{"formula": "Li3FeO4", "sg": "P2/c", "xc": "r2SCAN+U", "nearest-neighbour Fe–O distance [Å]": 1.78, "nearest-neighbour Li–O distance [Å]": 1.98}
{"formula": "AlAgTe2", "sg": "I-42d", "xc": "r2SCAN+rVV10", "nearest-neighbour Al–Te distance [Å]": 2.62, "nearest-neighbour Ag–Te distance [Å]": 2.78}
{"formula": "Al11PdSr", "sg": "C2/m", "xc": "r²SCAN", "Al–Al nearest-neighbor distance [Å]": 2.61, "nearest-neighbour Pd–Al distance [Å]": 2.61, "nearest-neighbour Sr–Al distance [Å]": 3.35}
{"formula": "Ba2Mg3Au2", "sg": "C2/m", "xc": "r²SCAN", "nearest-neighbour Mg–Au distance [Å]": 2.81, "nearest-neighbour Ba–Au distance [Å]": 3.39}
{"formula": "PdNiCuO4", "sg": "Imma", "xc": "r2SCAN+U", "nearest-neighbour Cu–O distance [Å]": 1.89, "nearest-neighbour Pd–O distance [Å]": 2.00, "nearest-neighbour Ni–O distance [Å]": 2.03}
{"formula": "HgAgCa2F8", "sg": "P-1", "xc": "r²SCAN", "nearest-neighbour Ag–F distance [Å]": 2.12, "nearest-neighbour Hg–F distance [Å]": 2.28, "nearest-neighbour Ca–F distance [Å]": 2.29}
{"formula": "Ir5CrMg2B2", "sg": "P4/mbm", "xc": "r²SCAN", "nearest-neighbour Ir–B distance [Å]": 2.16, "nearest-neighbour Cr–Ir distance [Å]": 2.59, "nearest-neighbour Mg–B distance [Å]": 2.65}
{"formula": "SrScP2O8", "sg": "C2/m", "xc": "r²SCAN", "nearest-neighbour P–O distance [Å]": 1.52, "nearest-neighbour Sc–O distance [Å]": 2.03, "nearest-neighbour Sr–O distance [Å]": 2.57}
{"formula": "BaSc2Pt9", "sg": "R-3m", "xc": "r²SCAN", "Pt–Pt nearest-neighbor distance [Å]": 2.59, "nearest-neighbour Sc–Pt distance [Å]": 3.04, "nearest-neighbour Ba–Pt distance [Å]": 3.12}
{"formula": "Al4Ni2HfLa", "sg": "Amm2", "xc": "r²SCAN", "nearest-neighbour Ni–Al distance [Å]": 2.41, "nearest-neighbour Hf–Ni distance [Å]": 2.66, "nearest-neighbour La–Ni distance [Å]": 2.77}
{"formula": "FePaMoO6", "sg": "P-31c", "xc": "r2SCAN+U", "nearest-neighbour Mo–O distance [Å]": 2.03, "nearest-neighbour Fe–O distance [Å]": 2.09, "nearest-neighbour Pa–O distance [Å]": 2.18}
{"formula": "Ca4Pd2PtAg", "sg": "R-3m", "xc": "r²SCAN", "nearest-neighbour Ca–Pt distance [Å]": 2.96, "nearest-neighbour Ca–Pd distance [Å]": 3.00, "nearest-neighbour Ca–Ag distance [Å]": 3.10}